Within r2SCAN, Cu₂PtY₅ (#140) is found to have an E_hull of 41 meV/atom, a cohesion energy of 4.72 eV per atom, a density of states at the Fermi energy of 0.95 per eV per atom, a band value of the electronic specific heat coefficient of 17.92 mJ/(mol K²), a crystallographic density D_x of 6.63 g/cc and a formation energy per atom including spin-orbit coupling of -0.457 eV per atom.
AsSTi (#71) was studied in r2SCAN, where its E_hull equals 61 meV/atom, its cohesion energy equals 4.59 eV per atom, its density of states at the Fermi energy equals 0.15 per eV per atom, its band value of the electronic specific heat coefficient equals 1.08 mJ/(mol K²) and its crystallographic density D_x equals 5.09 g/cc.
Pr₂Pt₃Si₅ (#72) was studied in r2SCAN (remark: 4f levels left out), where its E_hull equals 0.0 meV/atom, its density of states at the Fermi energy equals 0.22 per eV per atom, its band value of the electronic specific heat coefficient equals 5.1 mJ/(mol K²), its crystallographic density D_x equals 9.41 g/cc and its formation energy per atom including spin-orbit coupling equals -1.015 eV per atom.
Au₄Ba₃Ca₂Mg₂ (#164) was studied in r2SCAN, where its E_hull equals 91 meV/atom, its cohesion energy equals 3.07 eV per atom, its density of states at the Fermi energy equals 0.54 per eV per atom, its band value of the electronic specific heat coefficient equals 14.1 mJ/(mol K²), its crystallographic density D_x equals 6.21 g/cc and its formation energy per atom including spin-orbit coupling equals -0.589 eV per atom.
Ni7RhPt2 (P-1) was studied in r2SCAN, where its E_hull equals 23 meV/atom, its cohesion energy equals 4.99 eV per atom, its density of states at the Fermi energy equals 0.92 per eV per atom, its band value of the electronic specific heat coefficient equals 21.6 mJ/(mol K²), its crystallographic density D_x equals 12.42 g/cc and its formation energy per atom including spin-orbit coupling equals -0.049 eV per atom.
Within r2SCAN, Mg₂NSb (#166) is found to have an E_hull of 35 meV/atom, a cohesion energy of 3.35 eV per atom, a density of states at the Fermi energy of 0.10 per eV per atom, a band value of the electronic specific heat coefficient of 0.96 mJ/(mol K²), a crystallographic density D_x of 4.59 g/cc and a formation energy per atom including spin-orbit coupling of -0.664 eV per atom.
Within r2SCAN, CoTi₂Zr₂ (#12) is found to have an E_hull of 103 meV/atom, a cohesion energy of 5.16 eV per atom, a density of states at the Fermi energy of 1.22 per eV per atom, a band value of the electronic specific heat coefficient of 14.35 mJ/(mol K²) and a crystallographic density D_x of 6.13 g/cc.
Within r2SCAN, GeHf₂Ir (#11) is found to have an E_hull of 24 meV/atom, a cohesion energy of 6.81 eV per atom, a density of states at the Fermi energy of 0.66 per eV per atom, a band value of the electronic specific heat coefficient of 6.20 mJ/(mol K²), a crystallographic density D_x of 13.77 g/cc and a formation energy per atom including spin-orbit coupling of -0.887 eV per atom.
Within r2SCAN, SrAgAu2Zn (I-4m2) is found to have an E_hull of 57 meV/atom, a cohesion energy of 3.06 eV per atom, a density of states at the Fermi energy of 0.38 per eV per atom, a band value of the electronic specific heat coefficient of 4.50 mJ/(mol K²), a crystallographic density D_x of 9.82 g/cc and a formation energy per atom including spin-orbit coupling of -0.464 eV per atom.
ZrTi2CuN (P4/mmm) was studied in r2SCAN, where its E_hull equals 91 meV/atom, its cohesion energy equals 5.60 eV per atom, its density of states at the Fermi energy equals 0.50 per eV per atom, its band value of the electronic specific heat coefficient equals 5.90 mJ/(mol K²) and its crystallographic density D_x equals 5.99 g/cc.
Within r2SCAN, AgLaSi (#194) is found to have an E_hull of 0.0 meV/atom, a cohesion energy of 4.45 eV per atom, a density of states at the Fermi energy of 0.15 per eV per atom, a band value of the electronic specific heat coefficient of 1.05 mJ/(mol K²) and a crystallographic density D_x of 6.43 g/cc.
Al₄CuFe₃ (#123) was studied in r2SCAN, where its E_hull equals 44 meV/atom, its cohesion energy equals 4.24 eV per atom, its density of states at the Fermi energy equals 0.47 per eV per atom, its band value of the electronic specific heat coefficient equals 8.96 mJ/(mol K²) and its crystallographic density D_x equals 5.67 g/cc.